Simulation summary

- AlSiO3 (#162): SevenNet-0 (machine-learned potential) lowest optical phonon at the zone centre (negative if imaginary) 241.5 cm⁻¹